Calculated properties

## YRu₂SiC in No. 63
r2SCAN meta-GGA results
elastic modulus c11: 248 GPa
elastic modulus c12: 153 GPa
elastic modulus c13: 139 GPa
elastic modulus c22: 365 GPa
elastic modulus c23: 128 GPa
elastic modulus c33: 322 GPa